DFT results

formula; space group; method; average of the 12 shortest interatomic distances from the Pd site [angstrom]
intermetallic Fe4Pt3Pd; No. 12; GGA-PBEsol; 2.663